Simulation summary

compound & space group & system & method & remark & result & expt. \\
\hline
monoclinic Cu$_2$SiS$_3$ & - & - & DFT-r2SCAN & - & energy above hull 6 meV/atom; cohesive energy 4.10 eV/atom; density 3.99 g/cm³ & density = 3.63 g/cm³ (low-temperature) \\
SrAuBi & P6$_3$mc, hexagonal & - & DFT-PBEsol & - & energy of formation -0.8 eV per atom & - \\
Nb$_4$P$_5$ & I4/m, tetragonal & +0.5% biaxial strain in the (001) plane & GAM & - & theoretical band gap 0.0 eV & - \\
amorphous In$_2$O$_3$-ZnO-SiO$_2$ (molar ratio 40.8:35.2:23.9) & - & - & r2SCAN with HSE06's shift & a learned potential made the glass & refractive index at 633 nm 1.971 & - \\
SiO$_2$ (silicon(IV) oxide) & I4$_1$/amd, tetragonal & - & DFT-PBEsol & - & static permittivity 9 & SiO2 (amorphous, quartz glass): static permittivity = 3.8 \\
KNaGeO$_3$ & Pna2$_1$, orthorhombic & - & DFT-HSE06 & - & theoretical band gap 5.0 eV & - \\
Ga$_3$AsTe$_2$Se & Cm, monoclinic & - & r2SCAN and r2SCAN+rVV10 & - & static permittivity 12 & - \\
PdAuF$_6$ & P2$_1$/c, monoclinic & - & r2SCAN+rVV10 & - & mean phonon frequency (Pd) 267 cm-1; mean phonon frequency (Au) 108 cm-1; mean phonon frequency (F) 306 cm-1 & - \\
SrGa$_2$Br$_6$ & R3, rhombohedral & - & r2SCAN+rVV10 & - & depth of the self-trapped electron's level 2.39 eV; electron self-trapping energy 0.91 eV; self-trapping energy of an electron on a metal or metalloid 0.91 eV & - \\
Ti$_2$NbTe$_6$ & C2/m, monoclinic & - & r2SCAN+rVV10 & - & layer thickness between outermost nuclei 3.56 Å; layer strain when freed 0.0 %; layer spacing in the crystal 6.96 Å; shortest contact between layers 4.01 Å & - \\
L12 Ni3Co & Pm-3m & - & DFT-HSE06 & - & volume 11 Å³ per atom & - \\
YOBr & R-3m & on the lattice of YOCl & r2SCAN+rVV10 & - & mean electron mass 1.22 electron masses & - \\